First-principles data

Ta3N5 (011)/Ta (110) interface by r²SCAN+rVV10 with HSE06 band edges → Schottky barrier height for electrons 0.24 eV
film of Os on AlGaSb2 (110) by r²SCAN with HSE06 band edges (remark: this method failed a lab check: a barrier's change between two contacts on one III–V crystal; this method failed a lab check: a barrier's change between two nitrides or other such compounds on Si or Ge) → Schottky barrier height for electrons 0.15 eV, Schottky barrier height for holes 0.69 eV
Fm-3m Ag (111)/P-3m1 BaMg2As2 (10-11) interface, lattice match 3 by r²SCAN+rVV10 with HSE06 band edges (remark: this method failed a lab check: a barrier's change between two metals on one substrate) → Schottky barrier height for electrons 0.554 eV, Schottky barrier height for holes 1.02 eV
Pm-3m Ti3AlN (100)/R-3m RbErS2 (0001) interface, lattice match 2 by r²SCAN+rVV10 with HSE06 band edges (remark: this method failed a lab check: a barrier's change between two metals on one substrate; 4f levels left out) → Schottky barrier height for electrons 2.87 eV, Schottky barrier height for holes 0.292 eV
Pb (111)/1L BiOI contact by r²SCAN+rVV10 with HSE06 band edges (remark: this method failed a lab check: a barrier's change between two contacts, against spectra) → Schottky barrier height for electrons -0.470 eV, Schottky barrier height for holes 2.53 eV
Co(0001) on MgF2(100) (rutile structure) by r²SCAN+rVV10 with HSE06 band edges → Schottky barrier height for electrons 2.97 eV
ZrSiTe/1L WSi2N4 contact by r²SCAN+rVV10 with HSE06 band edges (remark: this method failed a lab check: a barrier's change between two contacts, against spectra) → Schottky barrier height for electrons 1.87 eV, Schottky barrier height for holes 0.824 eV
P-3m1 TiSe2 (0001)/Pnma GeS (100) interface by r²SCAN+rVV10 with HSE06 band edges (remark: this method failed a lab check: a barrier's change between two metals on one substrate) → Schottky barrier height for electrons 1.53 eV, Schottky barrier height for holes 0.158 eV
1T-TaS2/1L WS2 contact by r²SCAN+rVV10 with HSE06 band edges (remark: this method failed a lab check: a barrier's change between two contacts, against spectra) → Schottky barrier height for electrons 1.40 eV, Schottky barrier height for holes 0.665 eV
film of Ta2Se on ZnSe (001) by r²SCAN with HSE06 band edges (remark: this method failed its lab check) → Schottky barrier height for electrons 1.48 eV, Schottky barrier height for holes 0.81 eV
NiSi on Si(001), with segregated F by r²SCAN with HSE06 band edges (remark: this method failed its lab check) → Schottky barrier height for electrons 0.64 eV, Schottky barrier height for holes 0.48 eV
film of Mo3Si on SiGe (110) by r²SCAN with HSE06 band edges → Schottky barrier height for electrons 0.70 eV, Schottky barrier height for holes 0.34 eV
Pm-3m HoRh (100)/Fd-3m MgSc2S4 (100) interface by r²SCAN+rVV10 with HSE06 band edges (remark: this method failed a lab check: a barrier's change between two metals on one substrate; 4f levels left out) → Schottky barrier height for electrons 0.563 eV, Schottky barrier height for holes 2.04 eV
film of PdSi on GaSb (001) by r²SCAN with HSE06 band edges (remark: this method failed a lab check: a barrier's change between two contacts on one III–V crystal; this method failed a lab check: a barrier's change between two nitrides or other such compounds on Si or Ge) → Schottky barrier height for electrons 0.52 eV, Schottky barrier height for holes 0.02 eV
polar orthorhombic hafnia-type HfO2 (210)/Rh (001) interface by r²SCAN+rVV10 with HSE06 band edges → Schottky barrier height for electrons 2.84 eV
P-3m1 Sc2C(0001) on P3121 GeO2(10-10) by r²SCAN+rVV10 with HSE06 band edges (remark: this method failed a lab check: a barrier's change between two metals on one substrate) → Schottky barrier height for electrons 0.23 eV, Schottky barrier height for holes 5.20 eV